First-principles data

Task: estimate the r2SCAN+U shifted to the HSE06 gap result for BaLaCoTaO$_{6}$ (Cm, #8).
Answer: lowest photon energy with direct absorption coefficient α$_{dir}$ ≥ 1 μm⁻¹ 4.34 eV, calculated blueshift of the absorption onset from the bandgap 0.33 eV, lowest photon energy with direct absorption coefficient α$_{dir}$ ≥ 10 μm⁻¹ 5.09 eV, direct contribution to the absorption coefficient at 589 nm 0.00 per μm and ideal PCE at 0.5 μm absorber thickness (direct transitions only) 0.0 %